{"compound": "PtGeAs", "space_group": "No. 216", "method": "DFT (LDA)", "unit cell volume [Å³]": 215.9, "number of atoms in the cell": 12}
{"compound": "GaIn3N4", "space_group": "No. 215", "method": "DFT-PBE", "unit cell volume [Å³]": 119.2, "number of formula units Z": 1, "volume per atom [Å³]": 14.91}
{"compound": "PtGe4", "space_group": "No. 125", "method": "PET-MAD-S 1.6 (machine-learned potential)", "unit cell volume [Å³]": 178.9, "number of formula units Z": 2}
{"compound": "NbTa3Te8", "space_group": "No. 166", "method": "r²SCAN+rVV10", "unit cell volume (hexagonal axes) [Å³]": 992.9, "number of formula units Z": 3}